Computed values

r2SCAN+rVV10 predicts that the cubic BaMoO3(100)/tetragonal Cu2CdSiTe4(001) interface has a shortest distance across of 2.05 Å and an interface dipole of -1.13 eV. r2SCAN+rVV10 predicts that the orthorhombic SrNbO3(010)/tetragonal ThOS(001) interface has a shortest distance across of 2.59 Å and an interface dipole of -2.65 eV. r2SCAN+rVV10 predicts that the cubic VH2(111)/cubic Sr3BiN(110) interface has a shortest distance across of 2.55 Å and an interface dipole of 2.41 eV. r2SCAN+rVV10 gives the cubic SiC2N4(111)/cubic Mg2Sn(111) interface a shortest distance across of 1.97 Å. r2SCAN+rVV10 predicts that the cubic NbIr3(110)/tetragonal Bi2O2Se(103) interface has a shortest distance across of 2.06 Å. r2SCAN+rVV10 gives the rhombohedral Sb(01-15)/rhombohedral GaF3(0001) interface a shortest distance across of 2.58 Å and an interface dipole of -3.47 eV. r2SCAN+rVV10 gives the cubic ScPd3(111)/trigonal Ge2Sb2Te5(0001) interface a shortest distance across of 2.56 Å and an interface dipole of 0.246 eV. r2SCAN+rVV10 gives Pnma Co2Si(001) on P4/nmm CuMnAs(001) a shortest distance across of 2.25 Å. r2SCAN+rVV10 gives the tetragonal AlGaAs2(001) [zincblende (100)]/tetragonal Pb2ZrTiO6(110) [perovskite (100)] interface a shortest distance across of 1.88 Å. r2SCAN+rVV10 predicts that the monoclinic Cu6Sn5(110)/orthorhombic InI(111) interface has a shortest distance across of 2.58 Å and an interface dipole of -0.02 eV. r2SCAN+rVV10 gives the hexagonal Be(0001)/trigonal Te(10-10) interface a shortest distance across of 2.42 Å and an interface dipole of 0.69 eV. r2SCAN+rVV10 predicts that the cubic Ag(110)/tetragonal ScVO4(101) interface has a shortest distance across of 2.34 Å and an interface dipole of 0.572 eV. r2SCAN+rVV10 gives the cubic La2O3(110)/cubic Cu3TaS4(110) interface a shortest distance across of 1.87 Å. r2SCAN+rVV10 predicts that the orthorhombic PdF4(100)/trigonal SiO2(10-10) interface, coincidence cell 2 has a shortest distance across of 1.57 Å. r2SCAN+rVV10 gives the cubic C(100)/tetragonal Cu2ZnSnSe4(100) interface a shortest distance across of 1.93 Å. r2SCAN+rVV10 gives Pnma LaAsTe(001) on Fd-3m MgAl2O4(100) a shortest distance across of 2.32 Å. r2SCAN+rVV10 predicts that P-6m2 NbN(10-10) on I-42d CdGeAs2(100) has a shortest distance across of 1.91 Å and an interface dipole of 0.930 eV. r2SCAN+rVV10 predicts that Pm-3m FeNi3(111) on R-3m GeSb2Te4(0001) has a shortest distance across of 2.57 Å. r2SCAN+rVV10 gives the tetragonal FePt(100)/tetragonal HfO2(001) interface a shortest distance across of 1.98 Å and an interface dipole of -0.587 eV. r2SCAN+rVV10 predicts that the cubic MgCu2(110)/monoclinic SrBiO3(010) interface has a shortest distance across of 1.91 Å and an interface dipole of 0.124 eV. r2SCAN+rVV10 predicts that the cubic BeTe(100)/tetragonal Ga2AsP(001) [zincblende (100)] interface, coincidence cell 4 has a shortest distance across of 2.16 Å. r2SCAN+rVV10 predicts that the orthorhombic Cu3Sn(100)/tetragonal Sr4P2O(101) interface has a shortest distance across of 2.29 Å and an interface dipole of 2.83 eV. r2SCAN+rVV10 gives the tetragonal NbAs(001)/cubic V(100) interface a shortest distance across of 2.57 Å. r2SCAN+rVV10 gives Pm-3m ScAl3(111) on Fm-3m ThO2(111), fit 2 a shortest distance across of 1.85 Å and an interface dipole of 1.46 eV.